First-principles data

hausmannite (Mn3O4) by r²SCAN+U => heat capacity per unit mass at room temperature 0.595 kJ/(kg K)
PtIn6Ge2O9 in Fm-3m by r2SCAN meta-GGA => heat capacity per unit mass at room temperature 0.318 kJ/(kg K)
wurtzite-stannite MgCu2SiS4 by r2SCAN meta-GGA => heat capacity per unit mass at room temperature 0.571 kJ/(kg K)
MgCu2GeSe4 in I-42m, No. 121 by r2SCAN meta-GGA => heat capacity per unit mass at room temperature 0.352 kJ/(kg K)
hexagonal FeCuO2 by r²SCAN+U => heat capacity per unit mass at room temperature 0.527 kJ/(kg K)
ZnBe3Te4 in P-43m by r2SCAN meta-GGA => heat capacity per unit mass at room temperature 0.292 kJ/(kg K)